Q: What does r2SCAN meta-GGA give for CdBeO2 (space group I-42d) (at 600 K)?
A: The 100 × F_cubic/F_harmonic at classical thermal displacements is 23, the four-phonon share of heat-carrying phonon scattering in per cent is 11 and the coherences' conductivity κC as a percentage of total lattice thermal conductivity is 15.

Task: estimate the r2SCAN meta-GGA result for Sc6RhSn2 (space group P-62m).
Answer: 3d-projected local density of states at the Fermi level per eV per scandium atom 0.75, 4d-projected local density of states at the Fermi level per eV per rhodium atom 0.20, 5s-projected local density of states at the Fermi level per eV per tin atom 0.011 and 5p-projected local density of states at the Fermi level per eV per tin atom 0.24